DFT results

r²SCAN gives Al4Th8H11 (P-42m, tetragonal) an energy above hull (E_hull) of 43 meV atom⁻¹, a cohesive energy (E_coh) of 4.30 eV atom⁻¹, a density of states at the Fermi level of 0.27 per eV per atom, a γ_band of 14.3 mJ/(mol K²), a ρ of 8.73 g/cm3 and a formation energy with SOC of -0.501 eV atom⁻¹.

r²SCAN gives PdV5 (Cmmm, orthorhombic) an energy above hull (E_hull) of 23 meV atom⁻¹, a cohesive energy (E_coh) of 4.68 eV atom⁻¹, a density of states at the Fermi level of 0.82 per eV per atom, a γ_band of 11.64 mJ/(mol K²) and a ρ of 7.37 g/cm3.

PET-OMAD-S (machine-learned potential) gives Pd2Cu (I4/mmm, tetragonal) a lowest optical-branch frequency at the BZ center (negative for an imaginary mode) of 125.2 1/cm, an average linear CTE at room temperature of 13.58 ppm/K, an overall Grueneisen parameter (T = 300 K) of 2.498, a C_p(300 K) of 73.35 J/(mol K) and a standard entropy at 298.15 K of 103.56 J/(mol K).

GGA-PBEsol gives Sr3SSe2 (P-3m1) a C_p(300 K) of 147.00 J/(mol K), a standard entropy at 298.15 K of 231.18 J/(mol K), a directionally averaged long-wavelength refractive index of 2.289 and a refractive index difference n_e − n_o of -0.003.